Computed values

- PrAgPb (P63mc), (10-10) surface, ending in half a plane of Pr over AgPb: r²SCAN vertical relaxation of surface praseodymium (negative towards the centre of the slab) -0.45 Å
- ThNi2B2C (I4/mmm), (112) surface, ending in B over ThNi2C: r²SCAN vertical relaxation of surface boron (negative towards the centre of the slab) -0.24 Å
- N₁₁Si₆Y₃(100) surface (P4bm), top layer N, then Si: r²SCAN vertical relaxation of surface nitrogen (negative towards the centre of the slab) -0.02 Å
- rock-salt AsIn(110) surface (Fm-3m), top layer AsIn, then AsIn: r²SCAN vertical relaxation of surface arsenic (negative towards the centre of the slab) 0.04 Å, vertical relaxation of surface indium (negative towards the centre of the slab) -0.18 Å